First-principles data

Ca2LaTaO6 (R-3, No. 148) by MACE-MPA-0 (machine-learned potential) => volume of the conventional unit cell (hexagonal axes, 30 atoms) 444.3 Å³
MoNiSi (Pnma, No. 62) by PET-OMat-S (machine-learned potential) => volume of the conventional unit cell (Z = 4) 153.2 Å³
Zr4IrGa (I422, No. 97) by r2SCAN+SOC => volume of the conventional unit cell (12 atoms) 240.5 Å³, volume per atom 20.04 Å³
OsO2 (Pa-3) by PBEsol => volume of the conventional unit cell 114.9 Å³, number of formula units Z 4
ZnPb3Se2Te2 (R3m) by GFN1-xTB (tight binding) => volume of the conventional unit cell (hexagonal axes) 648.4 Å³, number of formula units Z 3, volume per atom 27.01 Å³
Co3VN4 (P-43m, No. 215) by r2SCAN => volume of the conventional unit cell (Z = 1) 82.64 Å³
ZrTi3V6Ir2 (R3m, No. 160) by r2SCAN => volume of the conventional unit cell (hexagonal axes) 550.0 Å³, number of formula units Z 3
alpha-cristobalite SiO2 (P4_12_12, No. 92) by PBE => volume of the conventional unit cell 183.4 Å³, number of atoms in the cell 12
chalcopyrite AgAlTe2 by PET-OMat-S (machine-learned potential) => volume of the conventional unit cell 503.5 Å³, number of atoms in the cell 16, volume per atom 31.47 Å³
Au2InSb (Pm) by PBEsol => volume of the conventional unit cell 85.41 Å³, number of formula units Z 1
LaInTe3 (P3m1) by PBE+D3(BJ) => volume of the conventional unit cell (Z = 1) 185.3 Å³
Mn2CoIn (F-43m, No. 216) by PET-OMat-S (machine-learned potential) => volume of the conventional unit cell 231.7 Å³, number of atoms in the cell 16, volume per atom 14.48 Å³
Sn2SSe (Pmm2, No. 25) by PET-MAD-S 1.6 (machine-learned potential) (remark: doubtful: it relaxed to a cell whose proportions differ from the given one's by over 8%) => volume of the conventional unit cell (4 atoms) 110.2 Å³
MnScThO5 (C2/m, No. 12) by r2SCAN+U => volume of the conventional unit cell (64 atoms) 817.3 Å³
CdHgSe2 (P-4m2, No. 115) by r2SCAN+D3(BJ) => volume of the conventional unit cell (4 atoms) 115.4 Å³, volume per atom 28.84 Å³
MnNiSe2S2 (Cm, No. 8) by rev-vdW-DF2 => volume of the conventional unit cell 209.6 Å³, number of formula units Z 2, volume per atom 17.47 Å³
KLaMg2O4 (P4/mmm, No. 123) by PBEsol => volume of the conventional unit cell 116.0 Å³, number of formula units Z 1
CaS2O6 (R3) by rVV10 => volume of the conventional unit cell (hexagonal axes, Z = 3) 459.0 Å³
HfOTe (P4/nmm, No. 129) by SevenNet-0 (machine-learned potential) => volume of the conventional unit cell 116.2 Å³, number of atoms in the cell 6, volume per atom 19.37 Å³
Zr2ON2 (C2/m, No. 12) by r2SCAN => volume of the conventional unit cell 281.0 Å³, number of formula units Z 4
B2 CoTi by PBE => volume of the conventional unit cell (Z = 1) 26.45 Å³, volume per atom 13.22 Å³
GaP (P4_2/mnm, No. 136) by r2SCAN => volume of the conventional unit cell 170.7 Å³, number of atoms in the cell 8
Zr4N2AsSb (P-6m2, No. 187) by LAK => volume of the conventional unit cell (Z = 1) 137.3 Å³
CdSnO3 (R3c, No. 161) by SevenNet-0 (machine-learned potential) => volume of the conventional unit cell (hexagonal axes) 390.7 Å³, number of formula units Z 6